Calculated properties

| compound | symmetry | method | result |
|---|---|---|---|
| Zr₉C₆As₄ | R-3m, rhombohedral | DFT (r2SCAN) | unit-cell volume (hexagonal axes, Z = 3) 883.5 Å³ |
| CdHgSeTe | R3m, rhombohedral | DFT (LDA) | unit cell volume (hexagonal axes) 361.3 Å³; number of formula units Z 3 |
| MgCu2-type ZrZn₂ | - | r2SCAN+rVV10 | cell volume (24 atoms) 393.1 Å³ |
| scandium disilicide (ScSi₂) | I4₁/amd, tetragonal | PET-MAD-S 1.6 (machine-learned potential) | conventional cell volume (12 atoms) 205.7 Å³ |
| Sn₄TiSe₈Te₂ | P3m1, trigonal | r2SCAN+rVV10 | cell volume 402.1 Å³; number of atoms in the cell 15; volume per atom 26.81 Å³ |
| CoNiPd₂ | P4/mmm, tetragonal | DFT (r2SCAN) | volume of the unit cell (Z = 1) 52.60 Å³; volume per atom 13.15 Å³ |
| K₂Zn₂AlAs₃ | Pm, monoclinic | DFT (r2SCAN) | unit-cell volume 395.4 Å³; number of atoms in the cell 16; volume per atom 24.71 Å³ |
| Al₂ScGaN₄ | R3m, rhombohedral | DFT (LDA) | unit-cell volume (hexagonal axes) 219.5 Å³; number of formula units Z 3; volume per atom 9.147 Å³ |
| TaTiN | P-3m1, trigonal | PET-MAD-S 1.6 (machine-learned potential) | volume of the unit cell 77.21 Å³; number of atoms in the cell 6; volume per atom 12.87 Å³ |
| Ca2GaPN4 | I-4 | DFT (r2SCAN) | volume of the unit cell (Z = 2) 198.1 Å³ |
| gallium vanadate (GaVO₄) | Cmcm, orthorhombic | r2SCAN+D3(BJ)-ATM | volume of the conventional unit cell (24 atoms) 272.6 Å³ |
| Sc₂CuGa₃ | P3m1, trigonal | DFT (r2SCAN) | unit cell volume 103.3 Å³; number of formula units Z 1 |